First-principles data

According to r2SCAN meta-GGA, Ca5Pt4Ag in P4/mmm has an energy above the convex hull of 42 meV atom⁻¹, a cohesion energy of 4.42 eV/atom, a N(EF) of 0.18 per eV per atom, an unrenormalized Sommerfeld coefficient γ0 of 4.3 mJ/(mol K²), a density of 8.36 g/cm3 and a formation enthalpy with spin-orbit coupling of -0.768 eV/atom.
At the DFT (PBEsol) level, MoP2 in C2/m shows a lowest zone-centre optic mode frequency (negative when imaginary) of 185.6 1/cm, an average linear CTE at 300 K of 6.086 ×10⁻⁶ K⁻¹, a Grüneisen coefficient at a temperature of 300 K of 1.424, a heat capacity Cp at 300 K of 64.44 J/(mol K) and a standard entropy at 298.15 K of 61.56 J/(mol K).